First-principles data

WC-type NbN (P-6m2) by optB88-vdW → unit cell volume (Z = 1) 22.18 Å³
LaZn2GeC (Cmcm) by PBEsol → unit-cell volume 340.9 Å³, number of atoms in the cell 20
K2HgF6 (Fm-3m) by r2SCAN → cell volume V 576.2 Å³, number of formula units Z 4
Zn₈HfTi₇N₁₆ (P1) by r2SCANh → volume of the conventional unit cell 386.9 Å³, number of formula units Z 1
Tm₂PtCrO₆ (P2₁/c) by PBE+U → volume of the unit cell (20 atoms) 232.2 Å³
chalcopyrite CuAlS₂ by PBE → unit cell volume 302.4 Å³, number of atoms in the cell 16
AgGaSnO2 (I212121) by r2SCAN+rVV10 → volume of the conventional unit cell 298.8 Å³, number of formula units Z 4, volume per atom 14.94 Å³
CdCaTe2 (P4/mmm) by HISS → cell volume V 121.2 Å³, number of formula units Z 1
TiNbMoCu (F4̄3m) by HSE06 → unit cell volume (16 atoms) 247.2 Å³
Hf₂ZrVO₈ (Cmmm) by vdW-DF → volume of the conventional unit cell 298.9 Å³, number of atoms in the cell 24
ScHf₄Rh₅ (P4/mmm) by PBEsol → unit cell volume 168.0 Å³, number of formula units Z 1, volume per atom 16.80 Å³
CuGaZn (P4/nmm) by LDA → conventional cell volume 89.93 Å³, number of formula units Z 2, volume per atom 14.99 Å³
La(CN₂)I (P2₁/m) by r2SCAN+rVV10 → unit cell volume 233.3 Å³, number of formula units Z 2
Ni₃Ge (P6₃/mmc) by HSE06 → unit-cell volume 87.95 Å³, number of formula units Z 2
Ca₆PdIn₅ (Immm) by r2SCAN → volume of the unit cell 649.7 Å³, number of atoms in the cell 24, volume per atom 27.07 Å³
NbNi8 (I4/mmm) by PBEsol → cell volume V 198.5 Å³, number of formula units Z 2
Pd₅Au (P4/mmm) by r2SCAN → unit cell volume (Z = 1) 92.10 Å³
Rb₂PtAs₂ (Cmcm) by r2SCAN+rVV10 → unit-cell volume (20 atoms) 577.6 Å³
LiSnAs (P3m1) by vdW-DF-C09 → unit cell volume 71.29 Å³, number of atoms in the cell 3
Zr₂SiSe₆ (P1̄) by r2SCAN+rVV10 → unit cell volume 472.0 Å³, number of atoms in the cell 18
ZrAuSiAs (P4/nmm) by PBEsol → unit cell volume 140.6 Å³, number of atoms in the cell 8
LiAlS2O8 (C2/m) by PBEsol → unit cell volume 265.9 Å³, number of atoms in the cell 24, volume per atom 11.08 Å³
Cu₂ZnTiS₄ (I4̄2m) by rev-vdW-DF2 → unit cell volume (Z = 2) 303.4 Å³
stishovite (SiO₂) by r2SCAN+D3(BJ) → unit-cell volume (6 atoms) 46.39 Å³, volume per atom 7.731 Å³
NaB₆ (Pm3̄m) by r2SCAN → unit-cell volume (Z = 1) 71.47 Å³, volume per atom 10.21 Å³
Bi2Se2Te (Immm) by PBEsol → volume of the conventional unit cell 333.1 Å³, number of atoms in the cell 10, volume per atom 33.31 Å³
In2S3 (I41/amd) by PET-MAD-S 1.6 (machine-learned potential) → unit-cell volume 1915 Å³, number of formula units Z 16, volume per atom 23.93 Å³
SrMn₂As₂ (P3̄m1) by PET-OMat-S (machine-learned potential) (remark: not the ground state) → unit cell volume (Z = 1) 106.2 Å³
Si by LDA → unit cell volume 158.0 Å³, number of atoms in the cell 8
CaPtO₃ (P6₃22) by HSE06 → volume of the conventional unit cell 137.6 Å³, number of atoms in the cell 10
SrCa₂S₃ (Immm) by r2SCAN → unit cell volume 295.4 Å³, number of atoms in the cell 12
Ca₈Ru₃N₈ (C2/m) by r2SCAN → volume of the conventional unit cell 622.8 Å³, number of atoms in the cell 38